1. Sr$_7$Ti$_{12}$SnO$_{32}$ (space group Cm, monoclinic): HSE06 hybrid DFT calculated E$_g$^SOC 2.79 eV, mass density 4.37 g/cm³, formation energy ΔE$_{cp}$ relative to the most competing phases 39 meV per atom
2. Y6SbAs2P3 (space group C2/m): r2SCAN meta-GGA calculated E$_g$^SOC 0.00 eV
3. WMoSi$_4$ (space group P4/mmm, tetragonal): r2SCAN meta-GGA calculated E$_g$^SOC 0.00 eV
4. Mg$_2$ZnTe$_3$O$_{12}$ (space group Pbcn, orthorhombic): HSE06 hybrid DFT calculated E$_g$^SOC 3.78 eV, mass density 5.56 g/cm³, formation energy ΔE$_{cp}$ relative to the most competing phases 30 meV per atom
5. CaPt$_3$Si (space group I4mm, tetragonal): r2SCAN meta-GGA calculated E$_g$^SOC 0.00 eV
6. HfFe2P2 (space group P21/m): r2SCAN meta-GGA calculated E$_g$^SOC 0.00 eV
7. Pd2Pt3Al3 (space group Immm): r2SCAN meta-GGA calculated E$_g$^SOC 0.00 eV
8. Zr$_5$TiAu$_2$ (space group P$\bar{4}$m2, tetragonal): r2SCAN meta-GGA calculated E$_g$^SOC 0.00 eV
9. Co$_2$Ni$_8$Ir (space group C2/m, monoclinic): r2SCAN meta-GGA calculated E$_g$^SOC 0.00 eV
10. SrSn2P2 (space group P-3m1): r2SCAN+rVV10 calculated E$_g$^SOC 0.00 eV
11. PbAlTeO$_6$ (space group P$\bar{3}$1c, trigonal): HSE06 hybrid DFT calculated E$_g$^SOC 0.00 eV
12. BiAlAsO$_6$ (space group P$\bar{3}$1c, trigonal): r2SCAN meta-GGA calculated E$_g$^SOC 0.00 eV
13. Ta$_2$VSe$_2$S$_4$ (space group R3m, rhombohedral): r2SCAN+rVV10 calculated E$_g$^SOC 0.00 eV
14. Ni$_9$IrGa$_2$ (space group P4/mmm, tetragonal): r2SCAN meta-GGA calculated E$_g$^SOC 0.00 eV
15. LaIrGe (space group P2$_1$3, cubic): r2SCAN meta-GGA calculated E$_g$^SOC 0.00 eV [experimental value: LaIrGe (tI12 (LaPtSi), I41md): band gap = 0 eV (a metal, no gap)]
16. HfCo2Ni (space group P4/mmm): r2SCAN meta-GGA calculated E$_g$^SOC 0.00 eV
17. La2Rh12Sb7 (space group P-3): r2SCAN meta-GGA calculated E$_g$^SOC 0.00 eV
18. Ir$_2$FeSi (space group P4/mmm, tetragonal): r2SCAN meta-GGA calculated E$_g$^SOC 0.00 eV
19. CaIn4SnSe8 (space group R3m): HSE06 hybrid DFT calculated E$_g$^SOC 0.00 eV
20. Ti$_5$InBi$_2$ (space group I4/mcm, tetragonal): r2SCAN meta-GGA calculated E$_g$^SOC 0.00 eV
21. HfTi5Mn4 (space group P4/mmm): r2SCAN meta-GGA calculated E$_g$^SOC 0.00 eV
22. Au$_2$CuIn (space group Pmmn, orthorhombic): r2SCAN meta-GGA calculated E$_g$^SOC 0.00 eV
23. CrIrO$_4$ (space group I4$_1$md, tetragonal): r2SCAN+U calculated E$_g$^SOC 0.00 eV
24. Ce$_4$N$_2$Te$_2$S (space group C2/m, monoclinic): r2SCAN meta-GGA calculated E$_g$^SOC 0.00 eV
25. ScRh$_2$Bi (space group Fm$\bar{3}$m, cubic): r2SCAN meta-GGA calculated E$_g$^SOC 0.00 eV
26. Zr$_4$RhPt (space group Cmmm, orthorhombic): r2SCAN meta-GGA calculated E$_g$^SOC 0.00 eV
27. Sc$_4$Hf$_2$Al$_3$N$_3$ (space group C2/c, monoclinic): r2SCAN meta-GGA calculated E$_g$^SOC 0.00 eV
28. Zr$_4$PtAl (space group I422, tetragonal): r2SCAN meta-GGA calculated E$_g$^SOC 0.00 eV
29. HfTaW (space group Imma): r2SCAN meta-GGA calculated E$_g$^SOC 0.00 eV
30. La2SbSe5 (space group Pbam): HSE06 hybrid DFT calculated E$_g$^SOC 0.00 eV
31. MgRuSn (space group Fdd2, orthorhombic): r2SCAN meta-GGA calculated E$_g$^SOC 0.00 eV
32. Cu$_{10}$Co$_4$MnSn$_5$S$_{20}$ (space group I$\bar{4}$, tetragonal): HSE06 hybrid DFT calculated E$_g$^SOC 1.64 eV